DFT results

Mn2Mo3O8 (P63mc) by r²SCAN+U → magnetic moment 0.00 Bohr magnetons per atom
orthorhombic FeMg2Na2H8 (Pbam), T = 300 K by r²SCAN → κph ∥ a 5.8 W/mK, b-axis lattice thermal conductivity 4.2 W/mK, lattice thermal conductivity κl in the c direction 6.9 W/mK
orthorhombic In2ZnAg (Amm2) by r²SCAN → number of 4d electrons per silver atom in filled states 9.8, silver 4d band centre (filled states only, Fermi level at zero) -5.52 eV, number of 3d electrons per zinc atom in filled states 10, zinc 3d band centre (filled states only, Fermi level at zero) -7.82 eV, number of 5s electrons per indium atom in filled states 1.5, indium 5s band centre (filled states only, Fermi level at zero) -5.07 eV
hexagonal BiIn (P63/mmc) by WC (remark: doubtful: it includes the strain energy of another functional's geometry) → heat of formation 0.07 eV per atom